crystal	symmetry	functional	CIE L*	CIELAB a* (+ red, − green)	CIELAB yellow-blue coordinate b*	chroma C*
Ca₃Pt₂	R3̄	r²SCAN	73	4	5	6
ScAg₃Au	Cm	r²SCAN	80	-1	4	5
La2RhZn16	R3m	r²SCAN	84	-1	2	2
Ba₃Sn₂Bi₂	C2/m	r2SCAN+rVV10	71	-2	2	3
LaZrCu	Cmcm	r²SCAN	81	-1	-2	2
CoPt₂Cu	R3̄m	r²SCAN	85	0.00	3	3
Pt5HgP	P4/mmm	r²SCAN	83	-3	5	6
HfNbMo	Amm2	r²SCAN	83	1	3	3
AgGa₂Al	R3m	r²SCAN	94	0.00	0.00	1
Ni₃AuAs₈	R3̄	r²SCAN	82	0.00	-2	2
Sc3Ru2Rh	P4/mmm	r²SCAN	70	-3	2	4
LuPdCuCd	F4̄3m	r²SCAN	86	4	38	38
La₂ZrNi₉	R3̄m	r²SCAN	81	2	3	4
L12 Ni3Pt	Pm-3m	r²SCAN	87	-1	1	1
ZrNbB2	Amm2	r²SCAN	74	2	4	5
Fe₂Rh₆B	Fm3̄m	r²SCAN	88	0.00	4	4